Li4(BH4)(NH2)3 (I213) by r²SCAN -> mean Bader charge (Li) 0.89 e, mean Bader charge (B) 1.78 e, mean Bader charge (N) -1.51 e, mean Bader charge (H) -0.08 e
Ba2Ni2Ir (R-3m) by r2SCAN+rVV10 -> mean Bader charge (Ni) -0.26 e, mean Bader charge (Ir) -1.03 e
AgCu(BF4)2 (P-3m1) by r²SCAN -> mean Bader charge (Ag) 0.86 e, mean Bader charge (Cu) 0.89 e, mean Bader charge (B) 2.52 e, mean Bader charge (F) -0.85 e
Sc3WMn8 (P1) by r²SCAN -> mean Bader charge (Sc) 1.45 e, mean Bader charge (W) -0.63 e, mean Bader charge (Mn) -0.47 e
K3NaCu2P2 (Pm) by r²SCAN -> mean Bader charge (K) 0.74 e, mean Bader charge (Na) 0.81 e, mean Bader charge (Cu) -0.11 e, mean Bader charge (P) -1.40 e
RuAl6 (Cmcm) by r²SCAN -> mean Bader charge (Ru) -5.43 e, mean Bader charge (Al) 0.91 e
In4SbS8 (Cm) by r2SCAN+rVV10 -> mean Bader charge (In) 1.39 e, mean Bader charge (Sb) 1.38 e, mean Bader charge (S) -0.87 e
AgPH2Se4 (P1) by r²SCAN -> mean Bader charge (Ag) 0.34 e, mean Bader charge (P) 0.51 e, mean Bader charge (H) -0.03 e, mean Bader charge (Se) -0.20 e
RuRh3 (Pm-3m) by r²SCAN -> mean Bader charge (Ru) 0.20 e, mean Bader charge (Rh) -0.07 e
Na2CaOsCl8 (P2/m) by r2SCAN+rVV10 -> mean Bader charge (Na) 0.88 e, mean Bader charge (Ca) 1.61 e, mean Bader charge (Os) 1.54 e, mean Bader charge (Cl) -0.61 e
URuAl (P-62m) by r²SCAN -> mean Bader charge (U) 1.17 e, mean Bader charge (Ru) -2.49 e, mean Bader charge (Al) 1.32 e
Ca3Zn2Ga3 (Cmcm) by r²SCAN -> mean Bader charge (Ca) 1.34 e, mean Bader charge (Zn) -0.57 e, mean Bader charge (Ga) -0.97 e
Tm4Si2O7S3 (I4_1/amd) by r²SCAN -> mean Bader charge (Tm) 2.16 e, mean Bader charge (Si) 3.32 e, mean Bader charge (O) -1.61 e, mean Bader charge (S) -1.33 e
ThMgSi2 (I41/amd) by r²SCAN -> mean Bader charge (Th) 1.61 e, mean Bader charge (Mg) 1.39 e, mean Bader charge (Si) -1.50 e
V12PtGa3 (Pmmm) by r²SCAN -> mean Bader charge (V) 0.49 e, mean Bader charge (Pt) -2.31 e, mean Bader charge (Ga) -1.17 e
Rb3In2Sb3 (Cmcm) by r2SCAN+rVV10 -> mean Bader charge (Rb) 0.73 e, mean Bader charge (In) 0.34 e, mean Bader charge (Sb) -0.96 e
VCrPd6 (P4/mmm) by r²SCAN -> mean Bader charge (V) 1.29 e, mean Bader charge (Cr) 0.99 e, mean Bader charge (Pd) -0.38 e
ZrTi2S (Pnma) by r²SCAN -> mean Bader charge (Zr) 0.79 e, mean Bader charge (Ti) 0.54 e, mean Bader charge (S) -1.86 e
NbVIrPt (Pmmm) by r²SCAN -> mean Bader charge (Nb) 1.30 e, mean Bader charge (V) 1.10 e, mean Bader charge (Ir) -1.15 e, mean Bader charge (Pt) -1.26 e
pyrochlore Hg2Co2SF6 by r2SCAN+U -> mean Bader charge (Hg) 0.97 e, mean Bader charge (Co) 1.56 e, mean Bader charge (S) -0.35 e, mean Bader charge (F) -0.79 e
Sr3Ca2YTe6 (C2/m) by r2SCAN+rVV10 -> mean Bader charge (Sr) 1.44 e, mean Bader charge (Ca) 1.46 e, mean Bader charge (Y) 1.77 e, mean Bader charge (Te) -1.50 e
C14H10CoN8O2 (C2/m) by r2SCAN+rVV10 -> mean Bader charge (Co) 1.47 e, mean Bader charge (C) 0.62 e, mean Bader charge (O) -0.66 e, mean Bader charge (N) -1.26 e, mean Bader charge (H) 0.13 e
NbCoPt2 (P4/mmm) by r²SCAN -> mean Bader charge (Nb) 1.54 e, mean Bader charge (Co) 0.19 e, mean Bader charge (Pt) -0.87 e
Hf4RhIn (P4/mmm) by r²SCAN -> mean Bader charge (Hf) 0.67 e, mean Bader charge (Rh) -1.73 e, mean Bader charge (In) -0.94 e
PbS3O10 (Pbcn) by r²SCAN -> mean Bader charge (Pb) 1.69 e, mean Bader charge (S) 3.96 e, mean Bader charge (O) -1.36 e
ZrMn5P3 (P21/m) by r²SCAN -> mean Bader charge (Zr) 1.66 e, mean Bader charge (Mn) 0.52 e, mean Bader charge (P) -1.41 e
LaCu6Ga4 (P-6m2) by r²SCAN -> mean Bader charge (La) 1.48 e, mean Bader charge (Cu) -0.21 e, mean Bader charge (Ga) -0.06 e
Ca3Mg2In2 (Immm) by r²SCAN -> mean Bader charge (Ca) 1.29 e, mean Bader charge (In) -2.33 e
Tb5Rh4Ge10 (P4/mbm) by r²SCAN -> mean Bader charge (Tb) 1.59 e, mean Bader charge (Rh) -0.97 e, mean Bader charge (Ge) -0.41 e
Cs3Pb2I5Br2 (I4/mmm) by r2SCAN+rVV10 -> mean Bader charge (Cs) 0.87 e, mean Bader charge (Pb) 1.03 e, mean Bader charge (I) -0.64 e, mean Bader charge (Br) -0.74 e
Li5MnCl8 (Cmmm) by r2SCAN+U -> mean Bader charge (Li) 0.91 e, mean Bader charge (Mn) 1.61 e, mean Bader charge (Cl) -0.77 e
La2Sc2As2O (I4/mmm) by r²SCAN -> mean Bader charge (La) 1.16 e, mean Bader charge (Sc) 1.53 e, mean Bader charge (As) -1.94 e, mean Bader charge (O) -1.50 e